Calculated properties

Within r²SCAN, MgGa2Sn2 [P4/mbm, #127] is found to have an energy above the hull (EAH) of 178 meV atom⁻¹, an E_coh of 2.70 eV/atom, a DOS at E_F of 0.40 per eV per atom, an unrenormalized Sommerfeld coefficient γ_0 of 4.65 mJ/(mol K²), a D_calc of 5.93 g/cm^3 and a ΔH_f (incl. SOC) of 0.088 eV/atom.